First-principles data

1. C9H14N2O4Pt in P-1: r2SCAN+rVV10 cohesive energy with spin-orbit coupling 4.66 eV/atom
2. La3Ta2N5S2 in I4/mmm: DFT-r2SCAN cohesive energy with spin-orbit coupling 6.58 eV/atom
3. Cu4HfS4 in I-42m: DFT-r2SCAN cohesive energy with spin-orbit coupling 4.40 eV/atom